| crystal | space group | system | functional | result |
|---|---|---|---|---|
| TiFe2Zn | Fm-3m, cubic | j: 1.0, double counting: fixed, bands: r2scan, kelvin: 600 | r2SCAN+DMFT at 600 K with J = 1 eV and a fixed double counting | share of the density of states projected onto magnetic ions at the poorer gap edge in dynamical mean-field theory (0 if there is no gap or a wide band sets it) 0.00 % |
| CoSn4 | Ccce, orthorhombic | - | PBEsol+DMFT at 600 K with a fixed double counting | share of the density of states projected onto magnetic ions at the poorer gap edge in dynamical mean-field theory (0 if there is no gap or a wide band sets it) 0.00 % |
| Mo3MnC2 | Pc, monoclinic | double counting: fixed, bands: r2scan, kelvin: 600 | r2SCAN+DMFT at 600 K with a fixed double counting | share of the density of states projected onto magnetic ions at the poorer gap edge in dynamical mean-field theory (0 if there is no gap or a wide band sets it) 0.00 % |
| Mo2Si2O7 | P21/c, monoclinic | - | r2SCAN+DMFT at 600 K | share of the density of states projected onto magnetic ions at the poorer gap edge in dynamical mean-field theory (0 if there is no gap or a wide band sets it) 0.00 % |
| MnOs3 | P63/mmc, hexagonal | j: 0.95, double counting: fixed, bands: r2scan, kelvin: 600 | r2SCAN+DMFT at 600 K with J = 0.95 eV and a fixed double counting | share of the density of states projected onto magnetic ions at the poorer gap edge in dynamical mean-field theory (0 if there is no gap or a wide band sets it) 0.00 % |
| Fe5Co4 | I4/mmm, tetragonal | - | PBEsol+DMFT at 600 K with a fixed double counting | share of the density of states projected onto magnetic ions at the poorer gap edge in dynamical mean-field theory (0 if there is no gap or a wide band sets it) 0.00 %; mean long-time local moment on iron in dynamical mean-field theory 2.13 μB |
| MnCo3Ga4 | P4/mmm, tetragonal | - | PBEsol+DMFT at 600 K with a fixed double counting | share of the density of states projected onto magnetic ions at the poorer gap edge in dynamical mean-field theory (0 if there is no gap or a wide band sets it) 0.00 %; mean long-time local moment on manganese in dynamical mean-field theory 2.58 μB |
| ZrMoN2 | Pnma, orthorhombic | double counting: following, bands: r2scan, kelvin: 600 | r2SCAN+DMFT at 600 K | share of the density of states projected onto magnetic ions at the poorer gap edge in dynamical mean-field theory (0 if there is no gap or a wide band sets it) 0.00 % |